DFT results

compound & space group & system & theory & result \\
\hline
corundum-type In$_{2}$O$_{3}$ & R$\bar{3}$c & +0.75% biaxial strain in the (11-20) plane & r2SCAN & static dielectric constant 12 \\
BaLaCuTe3 & Pnma & - & HSE06 & calculated electronic band gap 1.4 eV \\